Simulation summary

DFT-r2SCAN predicts that Sc2MnCo5B2 (space group P4/mbm) has a cell volume (20 atoms) of 224.4 Å³.

DFT-r2SCAN predicts that AuMg3Ba (space group No. 221) has a volume of the unit cell of 143.3 Å³ and a number of formula units Z of 1.

DFT-r2SCAN predicts that ceria (CeO2) has a unit cell volume (12 atoms) of 160.6 Å³.

r²SCAN+U predicts that TiLa2O5 (space group No. 62) has a conventional cell volume of 496.6 Å³ and a number of atoms in the cell of 32.

DFT-PBEsol gives WMo7N8 (space group P-6m2) a cell volume V of 157.4 Å³, a number of formula units Z of 1 and a volume per atom of 9.837 Å³.

DFT-PBEsol gives HgZn4S2Te3 (space group Cm) a unit cell volume of 503.1 Å³ and a number of atoms in the cell of 20.

DFT-PBEsol predicts that AlGa2N2P (space group No. 44) has a conventional cell volume of 164.2 Å³ and a number of formula units Z of 2.

DFT-HSE06 predicts that CsTaAs2O8 (space group C2/m) has a volume of the conventional unit cell (24 atoms) of 446.8 Å³ and a volume per atom of 18.62 Å³.

r²SCAN+rVV10 gives potassium iodate (KIO3) (space group No. 7) a unit cell volume of 342.4 Å³ and a number of atoms in the cell of 20.

DFT-PBEsol predicts that KAgIn2S4 (space group I-42m) has a unit cell volume (Z = 2) of 427.4 Å³ and a volume per atom of 26.71 Å³.

MEAM (force field) predicts that CoMn (space group No. 187) has a unit-cell volume of 22.97 Å³ and a number of formula units Z of 1.

MACE-MPA-0 (machine-learned potential) gives SnTiCa2O6 (space group No. 123) a unit cell volume (10 atoms) of 125.8 Å³ and a volume per atom of 12.58 Å³.